Simulation summary

## (21-34)-oriented Ho$_3$O$_6$V surface (R-3)
DFT-r2SCAN results
surface energy: 1.37 J/m²

## (111)-oriented Be$_3$Mn$_{12}$Nb$_8$Zn surface (P2/m), spin-paired calculation
DFT-PBEsol results
surface energy: 3.23 J/m²

## (22-1)-oriented Cs$_2$SnTe$_4$ surface (C2)
r²SCAN+rVV10 results
remark: perhaps lowered by a distortion
surface energy: 0.24 J/m²

## alpha-Al2O3 (R-3c), (01-12) surface
DFT-r2SCAN results
surface energy: 1.94 J/m²
experimental value: Al2O3 (R-3c): mean surface energy = 1 J/m² (from equilibrium with liquid nickel, sessile drop)

## (010)-oriented GeInLa$_2$ surface (Amm2), film 6.9 angstroms in thickness
DFT-HSE06 results
remark: doubtful: it includes the strain energy of another functional's geometry
surface energy: 1.14 J/m²

## Y2TiNb3N8 (Cm), (001) surface
DFT-r2SCAN results
surface energy: 1.55 J/m²

## (100)-oriented Ni$_2$RuW surface (I4/mmm), film 3.6 angstroms in thickness
MACE-MPA-0 (machine-learned potential) results
surface energy: 2.30 J/m²

## (001)-oriented F$_4$MgSn surface (P-1), top layer Sn, then 2 F
DFT-r2SCAN results
surface energy: 0.17 J/m²

## (10-12)-oriented BaP$_2$Pd$_2$Sr surface (P-3m1), top layer P, then Pd
DFT-r2SCAN results
surface energy: 0.78 J/m²

## (010)-oriented AsIn$_4$P$_2$Sb surface (Pc)
r²SCAN+rVV10 results
surface energy: 0.61 J/m²

## Sc2B2Se (P-6m2), (0001) surface
DFT-r2SCAN results
surface energy: 0.79 J/m²

## (110)-oriented AgHgSbSe$_2$ surface (P2$_1$/m)
r²SCAN+rVV10 results
remark: perhaps lowered by a distortion
surface energy: 0.23 J/m²

## (110)-oriented C$_4$F$_{12}$O$_5$Sb$_2$ surface (C2/c)
r²SCAN+D4 results
surface energy: 0.07 J/m²

## Y2Ru (I4/mcm), (211) surface
DFT-r2SCAN results
surface energy: 0.93 J/m²

## (01-18)-oriented BiTe$_4$ surface (R-3m)
r²SCAN+rVV10 results
surface energy: 0.29 J/m²

## (02-21)-oriented CNNaO surface (R3m)
r²SCAN+rVV10 results
surface energy: 0.40 J/m²

## (114)-oriented T2-phase B$_2$GeTa$_5$ surface
DFT-r2SCAN results
surface energy: 2.99 J/m²

## (100)-oriented Ag$_3$Au$_4$Pd surface (I4/mmm), film 10.1 angstroms in thickness
HSE12s results
remark: doubtful: it includes the strain energy of another functional's geometry
surface energy: 0.94 J/m²

## (001)-oriented GeMn$_4$S$_8$ surface (F-43m), film 9.3 angstroms in thickness
DFT-HSE06 results
remark: doubtful: it includes the strain energy of another functional's geometry
surface energy: -0.01 J/m²

## (110)-oriented CdRaSb$_2$Sr surface (Cmc2$_1$), film 9.4 angstroms in thickness
HISS results
remark: doubtful: it includes the strain energy of another functional's geometry
surface energy: 0.69 J/m²

## (110)-oriented As$_2$Mn$_2$O$_7$ surface (C2/m), film 10.4 angstroms in thickness
r²SCAN+rVV10 results
remark: not the ground state
surface energy: 0.65 J/m²

## Ta6PtAl (Pm-3), (111) surface
DFT-r2SCAN results
surface energy: 2.46 J/m²

## In5N2P3 (Cm), (010) surface, 3.9 Å film
optB88-vdW results
remark: doubtful: it includes the strain energy of another functional's geometry
surface energy: 0.73 J/m²

## (110)-oriented AuSbSr$_2$ surface (Fm-3m)
r²SCAN+rVV10 results
surface energy: 0.70 J/m²

## (331)-oriented zinc-blende InP surface
r²SCAN+rVV10 results
remark: may be polar
surface energy: 1.11 J/m²
experimental value: InP (F-43m): surface energy = 0.86 J/m² ((110) face, fracture surface energy)

## (1-12)-oriented ordered Hf$_{0.25}$Zr$_{0.75}$O$_2$ surface (P-1)
DFT-r2SCAN results
surface energy: 1.38 J/m²

## (11-20)-oriented Al$_5$CoCu surface (R3m), film 7.0 angstroms in thickness
vdW-DF-C09 results
remark: doubtful: it includes the strain energy of another functional's geometry
surface energy: 1.66 J/m²

## (10-2)-oriented ordered Cs$_2$Te$_{1.5}$S$_{1.5}$ surface (P2$_1$)
r²SCAN+rVV10 results
surface energy: 0.30 J/m²

## (001)-oriented O$_6$Sr$_2$TaY surface (P2$_1$/c)
DFT-r2SCAN results
surface energy: 1.21 J/m²

## (001)-oriented Br$_2$GeI$_2$ surface (C2/c)
r²SCAN+rVV10 results
surface energy: 0.10 J/m²

## (102)-oriented O$_3$RhY surface (Pnma)
DFT-PBEsol results
surface energy: 1.83 J/m²

## (20-1)-oriented Cu$_2$Te$_3$Zr surface (C2/m)
DFT-PBEsol results
surface energy: 0.22 J/m²